First-principles data

[r2SCAN meta-GGA] PS₄Sm in I4₁/acd, T = 600 K: lattice thermal conductivity within one 100 nm grain (a) = 0.80 W/(m K), lattice thermal conductivity within one 100 nm grain (b) = 0.80 W/(m K), lattice thermal conductivity within one 100 nm grain (c) = 0.85 W/(m K)
[r2SCAN meta-GGA] BeGeNa₂O₄ in P2₁/c, T = 300 K: lattice thermal conductivity within one 100 nm grain (a) = 3.4 W/(m K), lattice thermal conductivity within one 100 nm grain (b) = 2.8 W/(m K), lattice thermal conductivity within one 100 nm grain (c) = 2.5 W/(m K)
[r2SCAN meta-GGA] CuGeON in Pmc21, at 300 K: lattice thermal conductivity within one 100 nm grain (a) = 15 W/(m K), lattice thermal conductivity within one 100 nm grain (b) = 9.3 W/(m K), lattice thermal conductivity within one 100 nm grain (c) = 14 W/(m K)
[r2SCAN meta-GGA] BiNbO4 in C2/c, at 300 K: lattice thermal conductivity within one 100 nm grain (a) = 1.7 W/(m K), lattice thermal conductivity within one 100 nm grain (b) = 1.4 W/(m K), lattice thermal conductivity within one 100 nm grain (c) = 1.8 W/(m K)
[r2SCAN meta-GGA] C-type O₇Si₂Tm₂, T = 600 K: lattice thermal conductivity within one 100 nm grain (a) = 4.0 W/(m K), lattice thermal conductivity within one 100 nm grain (b) = 2.3 W/(m K), lattice thermal conductivity within one 100 nm grain (c) = 3.0 W/(m K)
[r2SCAN+rVV10] InS₃Sc in Cmc2₁, T = 600 K: lattice thermal conductivity within one 100 nm grain (a) = 2.8 W/(m K), lattice thermal conductivity within one 100 nm grain (b) = 0.45 W/(m K), lattice thermal conductivity within one 100 nm grain (c) = 2.0 W/(m K)
[r2SCAN meta-GGA] AsPdY in Pnma, T = 600 K (remark: metallic, and in good metals electrons carry most of the heat; the lattice part leaves out scattering by electrons, so may be too high): lattice thermal conductivity within one 100 nm grain (a) = 0.78 W/(m K), lattice thermal conductivity within one 100 nm grain (b) = 1.1 W/(m K), lattice thermal conductivity within one 100 nm grain (c) = 0.79 W/(m K)
[r2SCAN meta-GGA] trirutile Al₂O₆Te, T = 600 K: lattice thermal conductivity within one 100 nm grain (a) = 9.2 W/(m K), lattice thermal conductivity within one 100 nm grain (b) = 9.2 W/(m K), lattice thermal conductivity within one 100 nm grain (c) = 10 W/(m K)
[r2SCAN+rVV10] AgCs₂S₄Ta in Fddd, T = 300 K: lattice thermal conductivity within one 100 nm grain (a) = 0.67 W/(m K), lattice thermal conductivity within one 100 nm grain (b) = 0.29 W/(m K), lattice thermal conductivity within one 100 nm grain (c) = 0.28 W/(m K)
[r2SCAN meta-GGA] CaGeO₄Zn in Cmcm, T = 300 K: lattice thermal conductivity within one 100 nm grain (a) = 5.6 W/(m K), lattice thermal conductivity within one 100 nm grain (b) = 5.0 W/(m K), lattice thermal conductivity within one 100 nm grain (c) = 13 W/(m K)
[r2SCAN meta-GGA] O₅Ta₂ in Pmmn, T = 300 K: lattice thermal conductivity within one 100 nm grain (a) = 7.5 W/(m K), lattice thermal conductivity within one 100 nm grain (b) = 3.9 W/(m K), lattice thermal conductivity within one 100 nm grain (c) = 15 W/(m K)
[r2SCAN meta-GGA] Li₂O₇P₂Pd in Imma, T = 600 K: lattice thermal conductivity within one 100 nm grain (a) = 1.8 W/(m K), lattice thermal conductivity within one 100 nm grain (b) = 2.9 W/(m K), lattice thermal conductivity within one 100 nm grain (c) = 1.4 W/(m K)
[r2SCAN+rVV10] BSe₃V in R3̄, T = 300 K (remark: metallic, and in good metals electrons carry most of the heat; the lattice part leaves out scattering by electrons, so may be too high): lattice thermal conductivity within one 100 nm grain (a) = 6.0 W/(m K), lattice thermal conductivity within one 100 nm grain (b) = 6.0 W/(m K), lattice thermal conductivity within one 100 nm grain (c) = 0.99 W/(m K)
[r2SCAN meta-GGA] alpha-CuI₂O₆, T = 300 K: lattice thermal conductivity within one 100 nm grain (a) = 1.5 W/(m K), lattice thermal conductivity within one 100 nm grain (b) = 1.0 W/(m K), lattice thermal conductivity within one 100 nm grain (c) = 1.4 W/(m K)
[r2SCAN+rVV10] AsCdInS in R3m, T = 300 K: lattice thermal conductivity within one 100 nm grain (a) = 5.7 W/(m K), lattice thermal conductivity within one 100 nm grain (b) = 5.7 W/(m K), lattice thermal conductivity within one 100 nm grain (c) = 4.7 W/(m K)
[r2SCAN+U] Ba₃MnO₉Sb₂ in C2/c, T = 300 K: lattice thermal conductivity within one 100 nm grain (a) = 1.5 W/(m K), lattice thermal conductivity within one 100 nm grain (b) = 1.5 W/(m K), lattice thermal conductivity within one 100 nm grain (c) = 1.6 W/(m K)
[r2SCAN meta-GGA] GeN₂Sr in C2/c, T = 300 K: lattice thermal conductivity within one 100 nm grain (a) = 3.2 W/(m K), lattice thermal conductivity within one 100 nm grain (b) = 3.2 W/(m K), lattice thermal conductivity within one 100 nm grain (c) = 1.7 W/(m K)
[r2SCAN+rVV10] SnTeSe in C2/m, at 600 K: lattice thermal conductivity within one 100 nm grain (a) = 0.63 W/(m K), lattice thermal conductivity within one 100 nm grain (b) = 1.9 W/(m K), lattice thermal conductivity within one 100 nm grain (c) = 1.8 W/(m K)
[r2SCAN meta-GGA] ScNbPd2Sn2 in Pmn21, at 300 K: lattice thermal conductivity within one 100 nm grain (a) = 5.7 W/(m K), lattice thermal conductivity within one 100 nm grain (b) = 4.6 W/(m K), lattice thermal conductivity within one 100 nm grain (c) = 5.6 W/(m K)
[r2SCAN meta-GGA] B₆BrK₃O₁₀ in R3m, T = 300 K: lattice thermal conductivity within one 100 nm grain (a) = 2.0 W/(m K), lattice thermal conductivity within one 100 nm grain (b) = 2.0 W/(m K), lattice thermal conductivity within one 100 nm grain (c) = 1.8 W/(m K)
[r2SCAN+rVV10] Ag₂SnTe₄Zn in I4̄, T = 300 K: lattice thermal conductivity within one 100 nm grain (a) = 0.89 W/(m K), lattice thermal conductivity within one 100 nm grain (b) = 0.89 W/(m K), lattice thermal conductivity within one 100 nm grain (c) = 0.79 W/(m K)
[r2SCAN meta-GGA] paulmooreite (As₂O₅Pb₂), T = 300 K: lattice thermal conductivity within one 100 nm grain (a) = 0.79 W/(m K), lattice thermal conductivity within one 100 nm grain (b) = 0.82 W/(m K), lattice thermal conductivity within one 100 nm grain (c) = 0.75 W/(m K)
[r2SCAN meta-GGA] PtSi3P2 in P1, at 600 K: lattice thermal conductivity within one 100 nm grain (a) = 5.3 W/(m K), lattice thermal conductivity within one 100 nm grain (b) = 5.7 W/(m K), lattice thermal conductivity within one 100 nm grain (c) = 5.1 W/(m K)
[r2SCAN meta-GGA] Cs₂Ge₃O₉Ti in P6₃/m, T = 600 K: lattice thermal conductivity within one 100 nm grain (a) = 1.0 W/(m K), lattice thermal conductivity within one 100 nm grain (b) = 1.0 W/(m K), lattice thermal conductivity within one 100 nm grain (c) = 1.6 W/(m K)